Computed values

BaF2 (space group P4/nmm) | r²SCAN | volume of the unit cell: 108.5 Å³ | number of formula units Z: 2
ordered Cd0.5Hg0.5I2 (space group P-4m2) | PET-MAD-S 1.6+D3(BJ) (machine-learned potential) | unit cell volume: 241.9 Å³ | number of atoms in the cell: 6 | volume per atom: 40.31 Å³
InKSe4Zn2 (space group I222) | PET-OMat-S+D3(BJ) (machine-learned potential) | cell volume V: 434.3 Å³ | number of atoms in the cell: 16
Cr (space group I-43m) | MEAM (force field) | conventional cell volume: 715.1 Å³ | number of atoms in the cell: 58
Al3CuRh4 (space group R-3m) | r²SCAN | volume of the unit cell (hexagonal axes, Z = 3): 313.0 Å³ | volume per atom: 13.04 Å³
FeLa2S6Ti (space group Fm-3m) | PBE | volume of the unit cell: 783.3 Å³ | number of atoms in the cell: 40
S2Se3TeZn6 (space group C2) | PBE+D3 | conventional cell volume (Z = 2): 542.3 Å³
NiCu2Al (space group R-3m) | EAM (force field) | unit cell volume (hexagonal axes, 12 atoms): 153.2 Å³
hannayite ((NH4)2Mg3(HPO4)4·8H2O) | r²SCAN+rVV10 | cell volume: 505.1 Å³ | number of formula units Z: 1 | volume per atom: 8.280 Å³
Hg2Cd2ZnTe5 (space group I-4m2) | r²SCAN+rVV10 | cell volume V: 665.6 Å³ | number of formula units Z: 2
AsB2P (space group P-4m2) | MS2 | unit cell volume: 50.17 Å³ | number of atoms in the cell: 4
InLaPt (space group P-62m) | r²SCAN | unit-cell volume: 216.2 Å³ | number of formula units Z: 3
Sb6Ti5 (space group P-31c) | r²SCAN | cell volume (Z = 2): 511.7 Å³
Al4Be2Fe (space group Cmmm) | r²SCAN | unit cell volume: 178.5 Å³ | number of formula units Z: 2
AgCoSc4 (space group F-43m) | r²SCAN | cell volume V: 1904 Å³ | number of formula units Z: 16 | volume per atom: 19.83 Å³
Cr3P3Ta2Ti (space group Amm2) | HSE12s | cell volume V (Z = 2): 229.1 Å³ | volume per atom: 12.73 Å³